r²SCAN+U run on Tl2InUI6 (thallium indium uranium iodide) in R3, rhombohedral finished: fully spin-polarised energy range at the top of the valence band = 0.67 eV, spin splitting between the conduction band edges = 0.37 eV
r²SCAN+rVV10 run on Rb3Pu2TiSe6 (rubidium plutonium titanium selenide) in C2/m, monoclinic finished: fully spin-polarised energy range at the top of the valence band = 1.41 eV, spin splitting between the conduction band edges = 0.65 eV
r²SCAN run on GdO6Rb3Sb2 in P-3m1, trigonal finished: fully spin-polarised energy range at the top of the valence band = 0.19 eV, spin splitting between the conduction band edges = 0.03 eV
r²SCAN+U run on Y4MgMn3O12 in P-1 finished: fully spin-polarised energy range at the top of the valence band = 1.87 eV, spin splitting between the conduction band edges = 1.49 eV
r²SCAN+rVV10 run on Rb3AcU2Te6 (rubidium actinium uranium telluride) in C2/m, monoclinic finished: fully spin-polarised energy range at the top of the valence band = 1.51 eV, spin splitting between the conduction band edges = 0.29 eV
r²SCAN+rVV10 run on Cs3Ca2US6 (cesium calcium uranium sulfide) in C2/m, monoclinic finished: fully spin-polarised energy range at the top of the valence band = 0.68 eV, spin splitting between the conduction band edges = 0.39 eV
r²SCAN+rVV10 run on Cs6MnTe4 (cesium manganese telluride) in P6_3mc, hexagonal finished: fully spin-polarised energy range at the top of the valence band = 0.20 eV, spin splitting between the conduction band edges = 0.12 eV
r²SCAN+rVV10 run on C16H20CoMo6N6O22 in P-1, triclinic finished: fully spin-polarised energy range at the top of the valence band = 0.58 eV, spin splitting between the conduction band edges = 0.11 eV
r²SCAN run on CaAg2GaF8 (calcium silver gallium fluoride) in P2/m, monoclinic finished: fully spin-polarised energy range at the top of the valence band = 0.30 eV, spin splitting between the conduction band edges = 2.79 eV
r²SCAN+U+rVV10 run on NaScCrCl6 (sodium scandium chromium chloride) in C2/c, monoclinic finished: fully spin-polarised energy range at the top of the valence band = 2.29 eV, spin splitting between the conduction band edges = 0.46 eV
r²SCAN+U run on Rb2UI2Cl4 in I4/mmm finished: fully spin-polarised energy range at the top of the valence band = 0.63 eV, spin splitting between the conduction band edges = 0.92 eV
r²SCAN+rVV10 run on AgPb2NpS5 (silver lead neptunium sulfide) in Cmc2_1, orthorhombic finished: fully spin-polarised energy range at the top of the valence band = 0.06 eV, spin splitting between the conduction band edges = 0.99 eV
r²SCAN+U run on YNi3Co4O12 (yttrium nickel cobalt oxide) in Im-3, cubic finished: fully spin-polarised energy range at the top of the valence band = 0.01 eV, spin splitting between the conduction band edges = 0.02 eV
r²SCAN+rVV10 run on TlCdPaBr6 in P-31c finished: fully spin-polarised energy range at the top of the valence band = 2.66 eV, spin splitting between the conduction band edges = 0.37 eV
r²SCAN run on europium(II) tetraborate in Pmn2_1, orthorhombic finished: fully spin-polarised energy range at the top of the valence band = 4.90 eV, spin splitting between the conduction band edges = 0.87 eV
r²SCAN+U run on NaTlPuBr6 (sodium thallium plutonium bromide) in P-31c, trigonal finished: fully spin-polarised energy range at the top of the valence band = 0.12 eV, spin splitting between the conduction band edges = 1.23 eV